r²SCAN run on CaMnFeSi2 (space group I-4m2, #119) finished: energy above hull = 61 meV/atom, cohesive energy = 4.26 eV/atom, states at Fermi level = 0.44 per eV per atom, unenhanced Sommerfeld coefficient = 5.25 mJ/(mol K²), density = 4.20 g/cm³